cubic RhOSe (space group No. 216)
functional: r2SCAN+rVV10
volume of the conventional unit cell (48 atoms): 811.7 Å³

Ni2AgAl3 (space group P4/mmm)
functional: DFT (PBEsol)
unit cell volume (Z = 1): 78.63 Å³
volume per atom: 13.11 Å³

tetragonal cesium lutetium aluminum oxide Cs2LuAlO4 (space group No. 82)
functional: r2SCAN meta-GGA
cell volume (16 atoms): 316.3 Å³

orthorhombic CuInAl2Ga2O8 (space group No. 44)
functional: MACE-MPA-0 (machine-learned potential)
cell volume: 301.6 Å³
number of formula units Z: 2
volume per atom: 10.77 Å³

rhombohedral indium sulfide In2S3 (space group No. 166)
functional: rev-vdW-DF2
conventional cell volume (hexagonal axes, 15 atoms): 366.3 Å³
volume per atom: 24.42 Å³

In2GaAlN4 (space group Amm2)
functional: GFN1-xTB (tight binding)
conventional cell volume: 234.9 Å³
number of formula units Z: 2
volume per atom: 14.68 Å³

tetragonal Nb4W intermetallic (space group No. 87)
functional: rev-vdW-DF2
cell volume V (10 atoms): 173.9 Å³

orthorhombic strontium magnesium selenide SrMgSe4 (space group No. 23)
functional: MACE-MPA-0 (machine-learned potential)
cell volume V: 320.3 Å³
number of atoms in the cell: 12

orthorhombic indium bismuth telluride InBiTe (space group No. 62)
functional: PET-OMat-S (machine-learned potential)
remark: doubtful: it relaxed to a cell whose proportions differ from the given one's by over 8%
conventional cell volume (Z = 4): 443.6 Å³
volume per atom: 36.97 Å³

tetragonal PbCd4Se2Te3 (space group No. 119)
functional: PET-OMat-S (machine-learned potential)
volume of the conventional unit cell (20 atoms): 715.9 Å³

trigonal rubidium strontium neptunium chloride RbSrNpCl6 (space group No. 163)
functional: r2SCAN+U
unit-cell volume: 657.7 Å³
number of atoms in the cell: 18
volume per atom: 36.54 Å³

rhombohedral hafnium zinc nitride Hf2ZnN (space group No. 166)
functional: mBEEF
cell volume (hexagonal axes, 12 atoms): 181.0 Å³

trigonal strontium zinc antimonide SrZn2Sb2 (space group No. 164)
functional: r2SCAN meta-GGA
cell volume V: 136.1 Å³
number of formula units Z: 1

trigonal Zr3V3C2N4 (space group No. 156)
functional: MACE-MPA-0 (machine-learned potential)
unit cell volume: 128.1 Å³
number of formula units Z: 1

Fe3Si (space group I4/mmm)
functional: r2SCAN meta-GGA
unit-cell volume (16 atoms): 184.8 Å³

tetragonal Zn3GaS4Cl (space group No. 82)
functional: r2SCAN+rVV10
unit-cell volume (Z = 8): 1492 Å³
volume per atom: 20.72 Å³